compound; space group; functional; result
MnNi2; Cmcm; r2SCAN; "unscreened plasma energy of free electrons 5.54 eV; least unscreened plasma energy over polarisations 5.05 eV; lowest plasmon 12.03 eV; plasmonic quality −ε1/ε2 at 633 nm 0.14; sunlight absorbed by an opaque piece 39 %; daylight through a 10 nm film 22 %"
Mg14AgSn; P4/mmm; r2SCAN; "unscreened plasma energy of free electrons 6.05 eV; lowest plasmon 11.18 eV; plasmonic quality −ε1/ε2 at 633 nm 2.3; sunlight absorbed by an opaque piece 13 %; daylight through a 10 nm film 22 %; width of hyperbolic range 0.00 eV"
orthorhombic CaZn₂Al₅; Immm, No. 71; r2SCAN; "unscreened plasma energy of free electrons 4.15 eV; least unscreened plasma energy over polarisations 3.29 eV; lowest plasmon 13.78 eV; sunlight absorbed by an opaque piece 31 %; daylight through a 10 nm film 8 %; width of hyperbolic range 0.00 eV"
NdCo4B; P6/mmm; r2SCAN; "unscreened plasma energy of free electrons 3.11 eV; least unscreened plasma energy over polarisations 2.69 eV; lowest plasmon 14.85 eV; plasmonic quality −ε1/ε2 at 633 nm 0.14; sunlight absorbed by an opaque piece 39 %; daylight through a 10 nm film 21 %"
monoclinic V₂Ru₃Ir; P2/m, No. 10; r2SCAN; "unscreened plasma energy of free electrons 5.26 eV; least unscreened plasma energy over polarisations 3.77 eV; lowest plasmon 10.82 eV; sunlight absorbed by an opaque piece 32 %; daylight through a 10 nm film 7 %; width of hyperbolic range 0.00 eV"
orthorhombic Ni₃Te₂; Ibam, No. 72; r2SCAN; "unscreened plasma energy of free electrons 4.13 eV; least unscreened plasma energy over polarisations 3.34 eV; lowest plasmon 17.98 eV; plasmonic quality −ε1/ε2 at 633 nm 0.36; sunlight absorbed by an opaque piece 39 %; daylight through a 10 nm film 32 %"
tetragonal Rh₄Pt₅Zn; P4/mmm, No. 123; r2SCAN; "unscreened plasma energy of free electrons 5.60 eV; least unscreened plasma energy over polarisations 3.86 eV; plasmonic quality −ε1/ε2 at 633 nm 0.92; sunlight absorbed by an opaque piece 21 %; daylight through a 10 nm film 15 %; width of hyperbolic range 0.00 eV"
WMo2MnB4; Amm2; r2SCAN; "unscreened plasma energy of free electrons 4.70 eV; least unscreened plasma energy over polarisations 4.48 eV; plasmonic quality −ε1/ε2 at 633 nm 0.00; sunlight absorbed by an opaque piece 39 %; daylight through a 10 nm film 18 %; width of hyperbolic range 0.00 eV"
ZrB; Pnma; r2SCAN; "unscreened plasma energy of free electrons 4.41 eV; least unscreened plasma energy over polarisations 3.41 eV; lowest plasmon 19.21 eV; sunlight absorbed by an opaque piece 51 %; daylight through a 10 nm film 31 %; width of hyperbolic range 0.00 eV"
tetragonal Sr₃Au₂; P4/mbm, No. 127; r2SCAN; "unscreened plasma energy of free electrons 2.60 eV; least unscreened plasma energy over polarisations 2.51 eV; plasmonic quality −ε1/ε2 at 633 nm 1.2; sunlight absorbed by an opaque piece 36 %; daylight through a 10 nm film 50 %"
orthorhombic LaCoC₂; Amm2, No. 38; r2SCAN; "unscreened plasma energy of free electrons 1.54 eV; least unscreened plasma energy over polarisations 1.45 eV; lowest plasmon 13.45 eV; sunlight absorbed by an opaque piece 55 %; daylight through a 10 nm film 30 %; width of hyperbolic range 0.00 eV"
tetragonal Zr₅Ni₄P₄; I4/m, No. 87; r2SCAN; "unscreened plasma energy of free electrons 2.88 eV; least unscreened plasma energy over polarisations 2.53 eV; lowest plasmon 19.57 eV; sunlight absorbed by an opaque piece 47 %; daylight through a 10 nm film 29 %; width of hyperbolic range 0.00 eV"
orthorhombic Ca₂Ni₂Sn; Immm, No. 71; r2SCAN; "unscreened plasma energy of free electrons 3.91 eV; least unscreened plasma energy over polarisations 1.96 eV; lowest plasmon 5.98 eV; plasmonic quality −ε1/ε2 at 633 nm 0.34; sunlight absorbed by an opaque piece 42 %; daylight through a 10 nm film 37 %"
Mg3Ir2In3; P-62m; r2SCAN; "unscreened plasma energy of free electrons 5.60 eV; least unscreened plasma energy over polarisations 4.48 eV; lowest plasmon 13.18 eV; plasmonic quality −ε1/ε2 at 633 nm 1.0; sunlight absorbed by an opaque piece 30 %; daylight through a 10 nm film 29 %"
Sc4AsPS2; P2/m; r2SCAN; "unscreened plasma energy of free electrons 4.81 eV; lowest plasmon 18.55 eV; sunlight absorbed by an opaque piece 55 %; daylight through a 10 nm film 55 %; width of hyperbolic range 0.00 eV; mean interband ε2 from 800 to 2500 nm 2.4"
rhombohedral Ba₂AgAu₆Ga; R3̄m, No. 166; r2SCAN; "unscreened plasma energy of free electrons 4.02 eV; least unscreened plasma energy over polarisations 2.81 eV; plasmonic quality −ε1/ε2 at 633 nm 0.14; sunlight absorbed by an opaque piece 41 %; daylight through a 10 nm film 29 %; width of hyperbolic range 0.00 eV"
hexagonal Li₂CuAs; P6₃/mmc, No. 194; r2SCAN; "unscreened plasma energy of free electrons 2.14 eV; least unscreened plasma energy over polarisations 1.49 eV; lowest plasmon 0.74 eV; width of clear window above plasmon 0.57 eV; sunlight absorbed by an opaque piece 69 %; daylight through a 10 nm film 48 %"
tetragonal Ti₂Pt₉Sb; P4/mmm, No. 123; r2SCAN; "unscreened plasma energy of free electrons 2.31 eV; least unscreened plasma energy over polarisations 1.76 eV; sunlight absorbed by an opaque piece 41 %; daylight through a 10 nm film 10 %; width of hyperbolic range 0.00 eV; mean interband ε2 from 800 to 2500 nm 38"
Sc3Rh4Ge; P4/mmm; r2SCAN; "unscreened plasma energy of free electrons 3.52 eV; least unscreened plasma energy over polarisations 3.40 eV; lowest plasmon 13.36 eV; plasmonic quality −ε1/ε2 at 633 nm 0.01; sunlight absorbed by an opaque piece 48 %; daylight through a 10 nm film 37 %"
rhombohedral Ag₂Al₅; R3̄m, No. 166; r2SCAN; "unscreened plasma energy of free electrons 7.96 eV; least unscreened plasma energy over polarisations 7.55 eV; lowest plasmon 14.61 eV; plasmonic quality −ε1/ε2 at 633 nm 1.2; sunlight absorbed by an opaque piece 17 %; daylight through a 10 nm film 12 %"
tetragonal Pt₃ZnAl₂; P4/mmm, No. 123; r2SCAN; "unscreened plasma energy of free electrons 7.02 eV; least unscreened plasma energy over polarisations 5.92 eV; lowest plasmon 19.12 eV; plasmonic quality −ε1/ε2 at 633 nm 0.28; sunlight absorbed by an opaque piece 36 %; daylight through a 10 nm film 39 %"
YMgAg4Al2; R-3m; r2SCAN; "unscreened plasma energy of free electrons 5.92 eV; lowest plasmon 11.63 eV; plasmonic quality −ε1/ε2 at 633 nm 0.92; sunlight absorbed by an opaque piece 32 %; daylight through a 10 nm film 39 %; width of hyperbolic range 0.00 eV"
orthorhombic Pd₅Sn₂; Cccm, No. 66; r2SCAN; "unscreened plasma energy of free electrons 3.89 eV; least unscreened plasma energy over polarisations 3.45 eV; plasmonic quality −ε1/ε2 at 633 nm 0.38; sunlight absorbed by an opaque piece 36 %; daylight through a 10 nm film 27 %; width of hyperbolic range 0.00 eV"
orthorhombic PdAgZn₄; Cmmm, No. 65; r2SCAN; "unscreened plasma energy of free electrons 8.21 eV; least unscreened plasma energy over polarisations 7.07 eV; lowest plasmon 11.78 eV; plasmonic quality −ε1/ε2 at 633 nm 1.4; sunlight absorbed by an opaque piece 24 %; daylight through a 10 nm film 36 %"
orthorhombic Ni₂CuAl; Cmmm, No. 65; r2SCAN; "unscreened plasma energy of free electrons 5.38 eV; least unscreened plasma energy over polarisations 4.20 eV; lowest plasmon 16.42 eV; plasmonic quality −ε1/ε2 at 633 nm 0.42; sunlight absorbed by an opaque piece 37 %; daylight through a 10 nm film 29 %"
rhombohedral Ba₂Rh₆SnAs; R3̄, No. 148; r2SCAN; "unscreened plasma energy of free electrons 2.51 eV; least unscreened plasma energy over polarisations 1.70 eV; lowest plasmon 10.60 eV; plasmonic quality −ε1/ε2 at 633 nm 0.06; sunlight absorbed by an opaque piece 43 %; daylight through a 10 nm film 23 %"
tetragonal LaNiIrGe₂; I4̄m2, No. 119; r2SCAN; "unscreened plasma energy of free electrons 4.02 eV; least unscreened plasma energy over polarisations 3.37 eV; lowest plasmon 14.69 eV; sunlight absorbed by an opaque piece 48 %; daylight through a 10 nm film 29 %; width of hyperbolic range 0.00 eV"
tetragonal Ag₈Te; I4/mmm, No. 139; r2SCAN; "unscreened plasma energy of free electrons 4.77 eV; plasmonic quality −ε1/ε2 at 633 nm 0.85; sunlight absorbed by an opaque piece 34 %; daylight through a 10 nm film 33 %; width of hyperbolic range 0.00 eV; mean interband ε2 from 800 to 2500 nm 40"
orthorhombic Sr₃In₃Sn₂; Cmcm, No. 63; r2SCAN; "unscreened plasma energy of free electrons 2.37 eV; least unscreened plasma energy over polarisations 1.26 eV; lowest plasmon 11.06 eV; sunlight absorbed by an opaque piece 45 %; daylight through a 10 nm film 18 %; width of hyperbolic range 0.00 eV"
tetragonal Ni₃AuZn₂; P4/mmm, No. 123; r2SCAN; "unscreened plasma energy of free electrons 5.41 eV; least unscreened plasma energy over polarisations 5.27 eV; lowest plasmon 11.97 eV; plasmonic quality −ε1/ε2 at 633 nm 0.59; sunlight absorbed by an opaque piece 36 %; daylight through a 10 nm film 34 %"
cubic CoNiZnSn; F4̄3m, No. 216; r2SCAN; "unscreened plasma energy of free electrons 6.21 eV; lowest plasmon 17.64 eV; sunlight absorbed by an opaque piece 44 %; daylight through a 10 nm film 28 %; mean interband ε2 from 800 to 2500 nm 8.5"
cubic Ag₃In₈Ga; Pm3̄m, No. 221; r2SCAN; "unscreened plasma energy of free electrons 6.36 eV; lowest plasmon 10.65 eV; plasmonic quality −ε1/ε2 at 633 nm 1.5; sunlight absorbed by an opaque piece 18 %; daylight through a 10 nm film 18 %; mean interband ε2 from 800 to 2500 nm 59"